DFT results

Q: What does DFT-r2SCAN give for ZnRu$_{2}$O$_{5}$ (space group Pmn2$_{1}$, orthorhombic)?
A: The volume of the conventional unit cell is 861.6 Å³ and the number of atoms in the cell is 80.

Task: estimate the DFT-PBEsol result for BaAg$_{2}$SnO$_{4}$ (space group I222, orthorhombic).
Answer: volume of the conventional unit cell 260.1 Å³, number of formula units Z 2 and volume per atom 16.25 Å³

Task: estimate the r2SCAN+rVV10 result for C$_{6}$H$_{12}$N$_{2}$S$_{2}$ (space group P2$_{1}$/c, monoclinic).
Answer: volume of the conventional unit cell (Z = 2) 390.7 Å³ and volume per atom 8.880 Å³

Q: What does PBEsol+D3 give for Zn$_{2}$SeTe (space group Pmn2$_{1}$, orthorhombic)?
A: The volume of the conventional unit cell (8 atoms) is 200.5 Å³ and the volume per atom is 25.06 Å³.